DFT results

crystal & space group & theory & B0 [GPa] \\
\hline
TiTa3Si2 & Fmm2 & GGA-PBEsol & 208 \\
Sc2Ir5SiB2 & P4/mbm, #127 & r²SCAN & 265 \\
K2V4O10(SeO3) & P1 & r²SCAN & 22 \\
FeAlN2 & P-4m2, #115 & r²SCAN & 190 \\